Calculated properties

[r2SCAN] C₂TaTi (R3̄m): E_form = -0.90 eV atom⁻¹
[r²SCAN+rVV10] Fr₂PoSe₂ (Cmc2₁): E_form = -0.90 eV atom⁻¹
[r2SCAN] ordered ZnSnSe₁.₅Te₀.₅ (P4mm): E_form = -0.36 eV atom⁻¹
[HSE06] Pt2ZnPb2 (P-3m1): E_form = -0.33 eV atom⁻¹